We ran r2SCAN+rVV10 on Cs3Pm2HoS6 (C2/m) and found that its unit cell volume (Z = 2) is 711.8 Å³.
We ran LDA on PdAu4Sn (C2/m) and found that its unit cell volume is 205.5 Å³ and its number of atoms in the cell is 12.
We ran PW91 on delta-NbN and found that its unit cell volume is 86.54 Å³ and its number of formula units Z is 4.
We ran r²SCAN on RuSn2 (I4/mcm) and found that its unit cell volume is 234.9 Å³, its number of formula units Z is 4 and its volume per atom is 19.57 Å³.